WC gives ScInAl2Zn2O8 (Pm) a conventional cell volume (14 atoms) of 155.3 Å³ and a volume per atom of 11.09 Å³.
PET-OMAD-S (machine-learned potential) predicts that ZnAlAsSe (R3m, #160) has a conventional cell volume (hexagonal axes, 12 atoms) of 271.3 Å³.
DFT (PBEsol) gives InAl3AsSb3 (Cm, #8) a conventional cell volume of 458.5 Å³ and a number of formula units Z of 2.
DFT (r2SCAN) gives BaAgP3O9 (P212121) a conventional cell volume of 811.4 Å³ and a number of formula units Z of 4.